First-principles data

Within optB86b-vdW, LaRu2GeAs (space group I4mm) is found to have a cell volume (Z = 2) of 186.8 Å³.
Within vdW-DF2, pyrite-type osmium diselenide is found to have a cell volume of 241.7 Å³, a number of formula units Z of 4 and a volume per atom of 20.14 Å³.
Within HSE06, CdZnTe2 (space group P3m1) is found to have a cell volume of 128.4 Å³, a number of formula units Z of 1 and a volume per atom of 32.11 Å³.
Within PBE+D3(BJ), cadmium sulfide (space group R3m) is found to have a cell volume (hexagonal axes, Z = 21) of 1063 Å³.